| Compound | Symmetry | Functional | Result |
|---|---|---|---|
| Na3CeF8 | Pm-3m | r2SCAN meta-GGA | field gradient's asymmetry (F) 0.00 |
| CaAg4ZnGa2 | R-3m | GGA-PBEsol | elastic constant C33 70.41 GPa; elastic constant C44 15.00 GPa; Poisson's ratio (Hill average) 0.365; longitudinal speed of sound in a polycrystal 3.529 km/s; transverse speed of sound in a polycrystal 1.628 km/s; elastic Debye temperature 207.1 K |